Calculated properties

Formula, Space group, Case, Functional, Remark, Result, observed
β-cristobalite SiO2, #122, +3% (110) biaxial strain, G0W0+BSE, -, lowest direct exciton binding energy 1.415 eV; BSE refractive index at 589 nm 1.485, "unstrained SiO2 (quartz, P3121): refractive index = 1.547 (single crystal, at 589 nm); unstrained SiO2 (α-quartz, P3121): exciton binding energy = 0.6 eV (single crystal, approximate, absorption edge minus first exciton peak)"
HgZnS2, R3m, -, r2SCAN meta-GGA, -, incompressibility 66 GPa, -
cubic perovskite SrFeO3, Pm-3m, -, HISS, -, DOS within ~0.2 eV of E_F 0.076 states/eV per atom; spin polarisation in the vicinity of the Fermi level 100 %; maximum site-projected spin moment 3.752 Bohr magnetons, "ordered moment = 2.7 μB (perovskite, for Fe, 77 K, helical spin structure)"
Li-Au-In compound Li8AuIn2, #166, -, r2SCAN meta-GGA, -, real dielectric function ε_1(633 nm) -15; dielectric loss factor ε″ at 633 nm wavelength 6.9, -
BiTiSbO6, #149, -, r2SCAN meta-GGA, signs depend on the cell's orientation, NLO coefficient d22 -2.93 pm/V, -
barium palladium hydride (Ba2PdH4), #62, -, r2SCAN meta-GGA, -, ΔH_f -0.6 eV per atom, -
SnP2O6F2, P-3, at 600 K, r2SCAN+rVV10, -, lattice component of thermal conductivity (κ_l) 2.4 W m⁻¹ K⁻¹; lattice thermal conductivity κ_l in the absence of isotopic disorder 2.4 W m⁻¹ K⁻¹; κ_L at 100 nm grain size 2.0 W m⁻¹ K⁻¹; lattice thermal diffusivity 0.89 mm²/s; isochoric volumetric heat capacity 2.70 MJ/(m³ K); specific-heat-weighted anharmonic phonon linewidth in percent of frequency 5.4, -
AgAsS2, #148, "gap: HSE06, wavelength: 589, thickness: 500", "r2SCAN+rVV10 with independent particles and HSE06's gap, at 589 nm", -, index of refraction at λ = 589 nm (if hν is below the direct bandgap) 3.17; refractive-index anisotropy Δn at 589 nm (when below the direct energy gap) 0.447, -
α-PbO2-type GeO2, -, p-type transport, HSE06 + spin-orbit coupling, -, maximum power factor divided by relaxation time at 300 K 12 ×10¹⁰ W/(m K² s); maximum power factor divided by relaxation time at 600 K 37 ×10¹⁰ W/(m K² s); maximum power factor divided by relaxation time at 900 K 52 ×10¹⁰ W/(m K² s), -
SiTe, Cmc21, holes, r2SCAN + spin-orbit coupling, "The undoped crystal's own electrons and holes change the coefficient by 10 μV/K or more up to 10¹⁸ per cm³ at 600 K and up to 10¹⁹ at 900 K, and the second set's often at heavier doping and lower temperature too. Those values, of which some even have their sign reversed, hang on the gap, and on giving electrons and holes the same relaxation time. r2SCAN usually makes a gap too narrow. HSE06 gives these bands a gap of 0.91 eV", thermoelectric power at 300 K and a carrier density of 1e+18 cm⁻³ 564 μV K⁻¹; thermoelectric power at 300 K and a carrier density of 1e+19 cm⁻³ 369 μV K⁻¹; thermoelectric power at 300 K and a carrier density of 1e+20 cm⁻³ 199 μV K⁻¹; thermoelectric power at 300 K and a carrier density of 1e+21 cm⁻³ 71 μV K⁻¹, -
Ti2CoGa2, I41/amd, -, r2SCAN meta-GGA, -, "bare plasma frequency ω_pl 2.38 eV; r.m.s. Fermi speed 2.68 ×10⁵ m/s; product of electrical resistivity ρ and carrier mean free path λ 24.5 ×10⁻¹⁶ Ω m²; ħω_p,min 1.75 eV; ħω_p (max) 2.63 eV; best-axis ρλ 20.5 ×10⁻¹⁶ Ω m²", -
Ca-La-Rh compound CaLa2Rh, #166, -, r2SCAN meta-GGA, -, n(La 5d) per atom summed over filled states 2.1; centroid of the occupied La 5d PDOS (E_F = 0) -1.78 eV; n(La 4f) per atom summed over filled states 0.2; centroid of the occupied La 4f PDOS (E_F = 0) -2.22 eV; n(Rh 4d) per atom summed over filled states 8.3; centroid of the occupied Rh 4d PDOS (E_F = 0) -2.85 eV, -